DFT results

CoZr0.5Al0.5 [Pm-3m, #221], substitutionally disordered alloy by r2SCAN -> ΔEf -0.38 eV atom⁻¹
Ba3Ge2B6O16 [P-1], (011) surface, ending in half a plane of Ba over B, from the bulk band edges by r2SCAN -> E_vac − E_VBM 5.27 eV